{"compound": "ordered Mg₁.₅Zn₁.₅N₂", "space_group": "Pmc2₁", "method": "DFT-HSE06", "unit cell volume [Å³]": 240.2, "number of atoms in the cell": 20}
{"compound": "hcp Ru", "space_group": "P6₃/mmc", "method": "PET-MAD-S 1.6 (machine-learned potential)", "unit-cell volume (2 atoms) [Å³]": 27.03, "volume per atom [Å³]": 13.52}
{"compound": "TmAu₂", "space_group": "I4/mmm", "method": "vdW-DF3-opt2", "unit-cell volume [Å³]": 119.6, "number of formula units Z": 2, "volume per atom [Å³]": 19.93}
{"compound": "SrSiAs₂", "space_group": "I4̄2d", "method": "r2SCAN+D3(BJ)", "unit cell volume [Å³]": 398.1, "number of atoms in the cell": 16}